r²SCAN+D3(BJ) predicts that indium(II) sulfide (P-6m2, No. 187) has a volume of the conventional unit cell (8 atoms) of 211.2 Å³ and a volume per atom of 26.40 Å³.

PET-OMat-S (machine-learned potential) gives AlN (Fm-3m) a volume of the conventional unit cell of 67.34 Å³ and a number of formula units Z of 4.

r2SCAN gives NaHf4P5 (sodium hafnium phosphide) (P6_3/mmc, No. 194) a volume of the conventional unit cell (Z = 2) of 385.0 Å³.

r²SCAN+rVV10 predicts that C12H16Cl2O2 (P21/c) has a volume of the conventional unit cell (Z = 2) of 601.6 Å³.

PBEsol gives BaSrPtO3 (barium strontium platinum oxide) (C2/m, No. 12) a volume of the conventional unit cell (Z = 4) of 384.7 Å³ and a volume per atom of 16.03 Å³.

r2SCAN predicts that molybdic anhydride (Pnna, No. 52) has a volume of the conventional unit cell (Z = 4) of 219.6 Å³ and a volume per atom of 13.72 Å³.

r²SCAN+rVV10 gives TaNbPo6 (Amm2, No. 38) a volume of the conventional unit cell of 471.2 Å³, a number of atoms in the cell of 16 and a volume per atom of 29.45 Å³.

HSE12+SOC gives Nb2WCN2 (Amm2, No. 38) a volume of the conventional unit cell of 126.8 Å³ and a number of formula units Z of 2.

r2SCAN predicts that the Sr-La-Al compound SrLaAl4 (Immm, No. 71) has a volume of the conventional unit cell (Z = 2) of 322.4 Å³ and a volume per atom of 26.87 Å³.

MACE-MPA-0 (machine-learned potential) gives the Fe-Co-Ga compound FeCo3Ga4 (P4/mmm, No. 123) a volume of the conventional unit cell of 96.39 Å³ and a number of atoms in the cell of 8.

r2SCAN gives PbZrMo2S6 (lead zirconium molybdenum sulfide) (P6_3/mcm, No. 193) a volume of the conventional unit cell (Z = 2) of 427.4 Å³ and a volume per atom of 21.37 Å³.

PBE predicts that rock-salt YS (Fm-3m) has a volume of the conventional unit cell of 169.0 Å³ and a number of formula units Z of 4.

OFR2 gives the Sr-Li-Zn-Ga compound SrLiZn2Ga (Imm2, No. 44) a volume of the conventional unit cell of 205.5 Å³, a number of formula units Z of 2 and a volume per atom of 20.55 Å³.

MACE-MPA-0 (machine-learned potential) gives Y2PdZnO6 (yttrium palladium zinc oxide) (R-3, No. 148) a volume of the conventional unit cell (hexagonal axes, 30 atoms) of 370.4 Å³ and a volume per atom of 12.35 Å³.

SevenNet-l3i5 (machine-learned potential) gives LiCo3C (lithium cobalt carbide) (Pm-3m, No. 221) a volume of the conventional unit cell (5 atoms) of 51.85 Å³.

r²SCAN+rVV10 gives ZrVZn (I4/mmm) a volume of the conventional unit cell of 207.8 Å³, a number of formula units Z of 4 and a volume per atom of 17.32 Å³.

HSE12 predicts that Nb6CN5 (P-31m, No. 162) has a volume of the conventional unit cell (12 atoms) of 125.7 Å³ and a volume per atom of 10.47 Å³.

r2SCAN gives Na3Zn2O4 (sodium zinc oxide) (Pnnm, No. 58) a volume of the conventional unit cell (18 atoms) of 221.0 Å³.

r2SCAN gives Ca3Pt4Ge4 (calcium platinum germanide) (Immm, No. 71) a volume of the conventional unit cell of 413.6 Å³ and a number of atoms in the cell of 22.

r2SCAN gives Ti5Re2O14 (titanium rhenium oxide) (P2_1/c, No. 14) a volume of the conventional unit cell (Z = 2) of 444.8 Å³.

r2SCAN predicts that ZrHf2SiC4 (R3m, No. 160) has a volume of the conventional unit cell (hexagonal axes, Z = 3) of 278.3 Å³.

PBE+D3(BJ) predicts that NaS2 (I-42d) has a volume of the conventional unit cell of 1028 Å³, a number of atoms in the cell of 48 and a volume per atom of 21.42 Å³.

r²SCAN+rVV10 predicts that C4H5O2N3 (P2_1, No. 4) has a volume of the conventional unit cell (Z = 2) of 236.9 Å³.

PBEsol gives Sn5Ge3Si2 (R3m) a volume of the conventional unit cell (hexagonal axes) of 841.0 Å³ and a number of atoms in the cell of 30.